* NbW4 (40-1) surface (space group C2/m): r2SCAN r2SCAN-calculated energy of nondissociative adsorption of H2O -0.82 eV
* RuIrGaSi (space group F-43m): r2SCAN nearest-neighbour bond length d(Ir–Ga) 2.57 Å, nearest-neighbour bond length d(Ru–Ga) 2.57 Å, nearest-neighbour bond length d(Ru–Si) 2.57 Å
* LaNb3O9 (space group C2): r2SCAN La 5d orbital occupancy per atom 1.0, barycentre of the filled part of the La 5d band referenced to the valence band edge E_v -2.80 eV, La 4f orbital occupancy per atom 0.2, barycentre of the filled part of the La 4f band referenced to the valence band edge E_v -1.67 eV, Nb 4d orbital occupancy per atom 2.4, barycentre of the filled part of the Nb 4d band referenced to the valence band edge E_v -3.81 eV
* Sb2OF8 (001) surface (space group P2/c): r²SCAN+rVV10 surface formation energy 0.11 J m-2
* PdNiCu4 (110) surface (space group P4/mmm), film 9.4 angstroms in thickness: r2SCAN calculated band gap 0.00 eV
* Rh5IrGa6 (space group Immm): r2SCAN Rh 4d orbital occupancy per atom 8.4, normalized first moment of the occupied Rh 4d projected density of states about E_F -3.30 eV, Ir 5d orbital occupancy per atom 8.1, normalized first moment of the occupied Ir 5d projected density of states about E_F -3.59 eV, Ga 4s orbital occupancy per atom 1.0, normalized first moment of the occupied Ga 4s projected density of states about E_F -8.40 eV
* caesium heptafluoroxenate (space group P213): r2SCAN strongest IR peak position 475 1/cm, absolute infrared intensity of the most intense band 1618 km/mol, total integrated IR intensity 2273 km/mol, highest LO frequency of the IR-active modes 568 1/cm
* Mn2Sc2O7 (space group Fd-3m), neutral V_{O} center, 48f (0.34, 0.12, 0.12), under oxygen-rich growth conditions: r²SCAN+U energy of formation 2.35 eV
* GaSnO(BO3) (space group Pnma): r2SCAN phonon free energy at 50 K 87 meV per atom, phonon free energy at 100 K 85 meV per atom, phonon free energy at 200 K 77 meV per atom, phonon free energy at 298 K 62 meV per atom, phonon free energy at 600 K -15 meV per atom, phonon free energy at 1000 K -170 meV per atom
* 4H-silicon carbide, (V_{Si} + B_{C}) complex: r2SCAN (remark: B_C–v_Si(-2) can rearrange into a lower defect; B_C–v_Si can rearrange into a lower defect; v_Si can rearrange into a lower defect) pair binding energy (positive = bound) for B_{C}^{-} + V_{Si}^{-} → (B_{C}–V_{Si})^{2-} 0.25 eV
* Ag3(AsF6)I2 (space group C2/m): r²SCAN+rVV10 E_hull 0.0 meV per atom, E_coh 3.23 eV/atom, crystal density 5.52 g cm⁻³, spin-orbit-corrected formation energy per atom -1.494 eV/atom
* wurtzite ZnO (space group P63mc), Cu on Zn's site next to Ga on Zn's site: r2SCAN pair binding energy (positive = bound) for Cu_{Zn}^{0} + Ga_{Zn}^{+} → (Cu_{Zn}–Ga_{Zn})^{+} 0.11 eV
* CsSm2CuSe4 (space group Cmcm): r²SCAN+rVV10 modulus of rigidity (G) 27.3 GPa, elastic modulus (E) 69.3 GPa, Poisson's coefficient ν 0.27, crystal density 6.06 g cm⁻³, bulk modulus B 50.3 GPa, universal elastic anisotropy index 0.39
* CaY2S4 (space group Pnma), N on S's site, site 4c at 0.47 0.25 0.12, in the growth that favours it most: r²SCAN with HSE06 band edges defect formation energy at the valence band maximum (q = +2) 1.92 eV, defect formation energy at the valence band maximum (q = 0) 2.33 eV, defect formation energy at the valence band maximum (q = -1) 2.88 eV
* Hg4SSe3 (space group Cm): vdW-DF2 (remark: doubtful: it includes the strain energy of another functional's geometry) ΔH_f 0.07 eV/atom
* LiCd2GaTe4 (space group I-42m): PBEsol ΔH_f -0.48 eV/atom
* manganese sulphate (space group F-43m): r²SCAN+U quadrupole asymmetry parameter for oxygen 0.00, magnitude of C_Q(O) 9.32 MHz, highest ν_NQR(O) 2.80 MHz
* Ta5Ni (space group Cmmm): WC (remark: doubtful: it includes the strain energy of another functional's geometry) ΔH_f 0.00 eV/atom
* RbInF4·2H2O (space group C2/c): r2SCAN K/μ 2.45, longitudinal elastic wave velocity (v_l) 3.27 km/s, transverse speed of sound 1.68 km/s, mean sound speed 1.88 km/s, Debye temperature 241 K, minimal lattice thermal conductivity (k_min) 0.68 W/m·K
* Ca2Pd2Ge3 (space group Cmcm): r2SCAN ħω_p (intraband, unscreened) 3.05 eV, minimum Drude plasma frequency over polarization directions 2.23 eV, lowest-energy plasmon 13.83 eV, percentage of solar radiation absorbed by an opaque slab 52 %, luminous transmittance of a 10 nm thick film 31 %, hyperbolic window width 0.00 eV
* Dy2MgZrO6 (space group P21/c): r2SCAN (remark: 4f levels left out) calculated band gap 5.08 eV
* Sc5In3N8 (space group Immm): PET-OMAD-S (machine-learned potential) frequency of the lowest Γ-point optical mode (negative values denote imaginary frequencies) 116.5 1/cm
* Sr2ScRhO6 (space group Fm-3m): r2SCAN K/μ 1.83, longitudinal elastic wave velocity (v_l) 7.20 km/s, transverse speed of sound 4.05 km/s, mean sound speed 4.51 km/s, Debye temperature 576 K, minimal lattice thermal conductivity (k_min) 1.6 W/m·K
* beta-gallia, (In_{Ga} + Be_{Ga}) complex: r2SCAN charge-state transition level (+/0) referenced to the VBM -0.09 eV, charge-state transition level (0/−) referenced to the VBM 0.42 eV
* BaAgBi (space group P63/mmc): r²SCAN+rVV10 small-sphere absorption in water over the 400–700 nm range 15 μm²/μm³, small-sphere absorption in water over the 700–1350 nm range 1.7 μm²/μm³
* Ca2SeS (space group P3m1): r²SCAN+rVV10 crystal density 3.25 g cm⁻³, E_hull (compound itself excluded from the hull) 35 meV per atom, E_coh 4.93 eV/atom
* La2Pt4Al3 (space group Cmce): r2SCAN (ρλ)_max (worst transport axis) 32.7 ×10⁻¹⁶ Ω m²
* α-strontium metasilicate (space group C2/c): r²SCAN with HSE06 band edges (remark: only lower bounds) p-type doping limit above the VBM 1.05 eV, E_C − E_F at the n-type dopability limit 0.26 eV
* Cd2SnGeP4 (space group I-4), V on Sn's site: r²SCAN with HSE06 band edges 0–0 transition energy for hole capture starting from charge state -1 0.72 eV, lattice reorganization energy λ (h⁺ capture, initial q = -1) 0.10 eV, photoluminescence peak energy for radiative recombination of a valence-band hole with the defect in charge state -1 0.61 eV, emission FWHM at 300 K for hole capture in charge state -1 0.17 eV
* CuCo11O11F (space group C2/m): r²SCAN+U crystal density 6.38 g cm⁻³, E_hull (compound itself excluded from the hull) 77 meV per atom
* NaCaAsO4 (space group Cmcm): r2SCAN modulus of rigidity (G) 39 GPa, elastic modulus (E) 101 GPa
* LaAg4ZnAl2 (space group R-3m): r2SCAN mean atomic volume 19.6 Å³/atom